crystal; space group; method; result
GeVCSn; P3m1; DFT (LDA); conventional cell volume (Z = 1) 66.93 Å³
MoSnS2Te2; No. 5; DFT-r2SCAN; volume of the conventional unit cell (12 atoms) 449.3 Å³
Na3(BF4)I2; No. 113; DFT-PBE; "unit cell volume 445.8 Å³; number of atoms in the cell 20"
Ga5As3Te3; No. 8; DFT-r2SCAN; "volume of the conventional unit cell 582.3 Å³; number of formula units Z 2; volume per atom 26.47 Å³"
BaCd2Sb2; No. 164; DFT-PBEsol; cell volume V (Z = 1) 158.1 Å³
CaPt2In3; C2/m; DFT-r2SCAN; "unit-cell volume 806.4 Å³; number of atoms in the cell 36; volume per atom 22.40 Å³"
BaLaS2; No. 194; r2SCAN+rVV10; conventional cell volume (Z = 2) 226.5 Å³
Na2MgGeTe4; No. 121; DFT-r2SCAN; cell volume V (Z = 2) 481.6 Å³
sodium tetraiodoindate (NaInI4); No. 156; LDA+SOC; "volume of the conventional unit cell 198.0 Å³; number of formula units Z 1"
Mg3Fe2H14; No. 115; DFT-r2SCAN; "unit cell volume 130.9 Å³; number of atoms in the cell 19"
cotunnite-type SrH2; Pnma; CHGNet 0.3.0 (machine-learned potential); "unit cell volume (Z = 4) 177.0 Å³; volume per atom 14.75 Å³"
fcc nickel; -; AM05; unit cell volume (4 atoms) 41.22 Å³
La3O4Br; No. 123; DFT-r2SCAN; "unit cell volume 160.7 Å³; number of formula units Z 1"
VIrSi; No. 216; rSCAN; "unit cell volume 186.8 Å³; number of formula units Z 4"
Ti3Ni2In; P4/mmm; DFT-PBEsol; cell volume (Z = 1) 89.48 Å³
wurtzstannite copper zinc germanium sulfide; -; HSE06+D3; conventional cell volume (16 atoms) 290.2 Å³